[r2SCAN meta-GGA] tetragonal Y-Sc-Pd compound YSc5Pd4 (#123): energy above hull = 65 meV/atom, cohesive energy = 4.76 eV/atom, states at Fermi level = 0.78 per eV per atom, unenhanced Sommerfeld coefficient = 18.4 mJ/(mol K²), density = 6.12 g/cm³